| crystal | symmetry | method | result |
|---|---|---|---|
| monoclinic Ba2Mg3Pd2 | C2/m | r²SCAN | barium 5d density of states at the Fermi energy per eV per barium atom 0.84; palladium 4d density of states at the Fermi energy per eV per palladium atom 0.11 |
| tetragonal SrCrCoP2 | I-4m2 | r²SCAN | strontium 4d density of states at the Fermi energy per eV per strontium atom 0.16; chromium 3d density of states at the Fermi energy per eV per chromium atom 0.44; cobalt 3d density of states at the Fermi energy per eV per cobalt atom 0.89; phosphorus 3p density of states at the Fermi energy per eV per phosphorus atom 0.23 |